{"compound": "VFe4Ga", "space_group": "C2/m", "method": "r²SCAN+SOC", "V orbital moment for magnetization along the b axis [μ_B]": -0.030}